{"compound": "hafnium tantalum niobium carbide (HfTaNb2C4)", "space_group": "#65", "method": "PBEsol+DMFT", "largest lasting moment of a d shell in the paramagnet [μB]": 0.048, "largest instantaneous moment of a d shell [μB]": 1.652, "mass enhancement of the quasiparticles": 1.037}